compound & symmetry & system & method & remark & result \\
\hline
Pt2Cu & I4/mmm & (001) surface, 16.7 Å film & r2SCAN+SOC & - & work function 5.71 eV \\
SiS$_2$ & No. 14 & S self-interstitial (S$_\text{i}$), at the allowed chemical potentials that minimize its formation energy & r2SCAN+rVV10 with HSE06 band edges & - & E$_f$(q = +2, E$_F$ = E$_{VBM}$) 0.39 eV; E$_f$(q = +1, E$_F$ = E$_{VBM}$) 0.17 eV; E$_f$(q = 0, E$_F$ = E$_{VBM}$) 0.96 eV; E$_f$(q = -2, E$_F$ = E$_{VBM}$) 7.82 eV \\
CaNi3As2 & C2/m & - & r²SCAN & - & occupation n_3d per Ni atom 8.9; nickel 3d band centre (filled states only, Fermi level at zero) -2.07 eV; occupation n_4s per As atom 1.7; arsenic 4s band centre (filled states only, Fermi level at zero) -12.14 eV; occupation n_4p per As atom 4.1; arsenic 4p band centre (filled states only, Fermi level at zero) -4.40 eV \\
Nb2Ru & P-3m1 & (11-20) surface, 4.5 Å film & r²SCAN & - & average nearest-neighbor distance 2.557 Å; geometric slab thickness excluding atomic radii 2.418 Å; separation of the closest pair of atoms 2.497 Å \\
KNaNpBr$_6$ & No. 163 & - & r2SCAN+U & - & E$_f$ -1.78 eV atom⁻¹ \\
ordered Sr$_{0.5}$Ca$_{0.5}$Se$_2$ & No. 13 & - & HSE & - & lowest zone-center optical phonon frequency (negative if imaginary) 30.38 1/cm \\
Ca$_3$SiO & No. 74 & - & r2SCAN+SOC & The undoped crystal's own electrons and holes change the coefficient by 10 μV/K or more up to 10¹⁸ per cm³ at 600 K and up to 10¹⁹ at 900 K, and the second set's often at heavier doping and lower temperature too. Those values hang on the gap, and on giving electrons and holes the same relaxation time. r2SCAN usually makes a gap too narrow. HSE06 gives these bands a gap of 0.58 eV & intrinsic carrier concentration at 300 K 1.3e+16 per cm³; intrinsic carrier concentration at 600 K 9.3e+17 per cm³; intrinsic carrier concentration at 900 K 5.6e+18 per cm³ \\
TiTaW4 & Cmmm & Sc substituting for Ti, 1 in 6 & GGA-PBEsol & - & density of states within about 0.4 eV of the Fermi energy 0.717 states/eV per atom \\
Si (111) [Fd-3m]/Li$_3$P (0001) [P6$_3$/mmc] heterojunction & - & - & r2SCAN+rVV10 with HSE06 band edges & - & valence band offset ΔE$_v$ (positive if lower in Li$_3$P) 0.49 eV; conduction band offset ΔE$_c$ (positive if lower in Li$_3$P) 0.32 eV \\
Dy$_5$Sb$_2$ & No. 63 & - & r2SCAN+rVV10 & - & E$_f$ -0.81 eV atom⁻¹ \\
RbMgBr$_3$ & No. 194 & - & r2SCAN+rVV10 & - & calculated direct band gap 4.72 eV \\
perovskite KMgF3 & Pm-3m & at 600 K & r²SCAN & - & cubic anharmonic force as a percentage of the harmonic force at classical thermal displacements 24; percent of heat-carrying phonon scattering due to four-phonon processes 30; coherences' conductivity κ$_C$ as a percentage of total lattice thermal conductivity 16 \\